Calculated properties

| Crystal | Symmetry | System | Functional | Remark | Result |
|---|---|---|---|---|---|
| Y2O2(CN2) (yttrium dioxymonocyanamide) | P6_3/mmc | - | r2SCAN | - | atomic volume 13.9 Å³/atom |
| In4HgPd | P4/mmm | - | PBEsol | - | lowest Γ-point phonon frequency excluding acoustic modes (imaginary reported as negative) 54.59 cm⁻¹ |
| GaCo5Ti6 | Immm | - | r2SCAN | - | nearest-neighbour Ti–Co distance 2.58 angstrom; nearest-neighbour Ti–Ga distance 2.65 angstrom |
| Cs2TaOBr5 | I4mm | - | DD-RSH-CAM | - | computed direct band gap 4.747 eV |
| IrRbS2 | P-3m1 | - | MACE-MPA-0+D3(BJ) (machine-learned potential) | - | atomic volume 21.2 Å³/atom |
| HfMnF6 | R-3 | - | TM | doubtful: it includes the strain energy of another functional's geometry | heat of formation -3.32 eV per atom |
| BaLaMgRuO6 | R3 | - | r2SCAN | - | atomic volume 12.7 Å³/atom |
| BeGeAs2 | Pna2_1 | - | HSE06 | - | computed band gap 1.09 eV |
| Ag2GaAlO4 | P-3m1 | bands: hse06, direction: fastest, kelvin: 300, field: 300, length: 50, alpha: 0.34 | ensemble Monte Carlo (on r2SCAN's valleys corrected by HSE06, with an input set by hand) | with an input chosen by hand, still rising where the simulation ends | electron peak velocity v_peak 2.55 10⁷ cm/s |
| HfSnGe2O8 | Pmmm | - | PET-MAD-S 1.6 (machine-learned potential) | - | Hill shear modulus 123.5 GPa; E_VRH 313.7 GPa; isotropic Poisson ratio (VRH) 0.270; polycrystalline P-wave velocity 7.326 km/s; aggregate shear-wave velocity VS 4.111 km/s; Debye temperature derived from elastic moduli 616.1 K |
| Sn2CdTe3 | C2/c | on the lattice of Sn2GeTe3 | BEEF-vdW | - | average DOS within approximately ±0.4 eV of the Fermi level 0.186 states/eV per atom |
| Ni(BrO4)2·6H2O | P-3 | - | r2SCAN+rVV10 shifted to the HSE06 gap | - | lowest photon energy with direct absorption coefficient α_dir ≥ 1 μm⁻¹ 6.05 eV; computed E_onset − Eg 0.90 eV; lowest photon energy with direct absorption coefficient α_dir ≥ 10 μm⁻¹ 7.30 eV; 589 nm absorption coefficient due to k-conserving transitions 0.00 per μm; η_max of an ideal 0.5 μm thick solar cell (direct transitions only) 0.0 % |